Ga2Zn3Ag8 (C2/m, monoclinic)
functional: DFT (r2SCAN)
electric field gradient (EFG) Vzz at gallium nuclei: 3.72 ×10²¹ V/m²
EFG asymmetry (Ga): 0.88
abs(CQ) for Ga: 15.4 MHz
highest nuclear quadrupole resonance frequency of gallium: 8.62 MHz

TiN (100) on an InSe (0001) [P6_3/mmc] substrate
functional: r2SCAN+rVV10
remark: this method failed a lab check: work of separation
W_sep: 0.52 J/m2

AcLi2NaP2 (P-3m1, trigonal), -1.6% axial strain in the [0001] direction
functional: DFT (r2SCAN)
cell volume per atom: 20.0 Å³/atom

Ba5Pd6Ge6 (Im-3m)
functional: DFT (r2SCAN)
Ge 4p orbital occupancy per atom: 3.3
centroid of the occupied Ge 4p PDOS (EF = 0): -2.97 eV

CdMg4Se5 (P3m1, trigonal)
functional: DFT (r2SCAN)
Kurtz–Perry effective second-harmonic generation coefficient dKP: 3.29 pm/V
maximum SHG coefficient d for parallel pump and harmonic polarizations: 4.61 pm/V
Miller δ: 0.071 pm/V

Co3SnP4O16 (Pm, monoclinic)
functional: r2SCAN+U
energy separation to the next valence band of the same spin: 0.33 eV

FeLa4Sb2Se10 (Pbcm, orthorhombic), 121Sb Mössbauer parameters
functional: r2SCAN+rVV10
mean IS (vs. InSb): -4.32 mm/s

Zr6SnSi2 (P-6)
functional: DFT (r2SCAN)
cell volume per atom: 20.9 Å³/atom

Pu2TlCsCl8 (P2/m, monoclinic)
functional: r2SCAN+rVV10
convex hull distance ΔE_hull: 104 meV/atom
cohesive energy per atom: 3.94 eV/atom
D_calc: 4.53 g cm⁻³
formation energy per atom including spin-orbit coupling: -2.149 eV/atom

InTiLa2O6 (R-3, rhombohedral)
functional: SevenNet-0+D3(BJ) (machine-learned potential)
cell volume per atom: 13.3 Å³/atom

GaNb4Te4Se4 (F-43m)
functional: r2SCAN+rVV10
shear elastic modulus: 27.9 GPa
Young's modulus: 72.5 GPa
negative ratio of transverse to axial strain: 0.30
D_calc: 6.40 g cm⁻³
bulk modulus of elasticity: 60.9 GPa
universal anisotropy: 0.01

La8AsP3Te4 (R-3m, rhombohedral)
functional: r2SCAN+rVV10
unscreened Drude plasma energy: 3.34 eV
smallest eigenvalue of the unscreened plasma frequency tensor: 2.67 eV
lowest volume plasmon energy Ep: 1.43 eV
energy width of the transparent range above the plasmon: 0.00 eV
total solar absorptance of an opaque surface: 65 %
light transmittance τv of a 10 nm layer: 63 %

HoNiP (P63/mmc)
functional: DFT (r2SCAN)
mean Ho Bader volume: 15.0 Å^3
mean Ni Bader volume: 14.6 Å^3
mean P Bader volume: 19.9 Å^3

V3SeBr7 (Cm)
functional: r2SCAN+U+rVV10 shifted to the HSE06 gap
theoretical absorption onset relative to the band gap: 0.06 eV
threshold energy for direct absorption of 10 per micrometer: 2.25 eV
optical absorption coefficient for vertical transitions at a wavelength of 589 nm: 2.4 per μm
theoretical maximum power conversion efficiency of a 0.5 μm thick solar cell from direct absorption: 20.3 %

Pt9NiFe2 (P4/mmm, tetragonal)
functional: DFT (r2SCAN)
Fe 3d projected DOS at the Fermi level (states/eV per Fe atom): 0.39
Ni 3d projected DOS at the Fermi level (states/eV per Ni atom): 1.27
Pt 5d projected DOS at the Fermi level (states/eV per Pt atom): 0.67

Ga4InSb5 (I-4, tetragonal)
functional: DFT (PBEsol)
cell volume per atom: 29.7 Å³/atom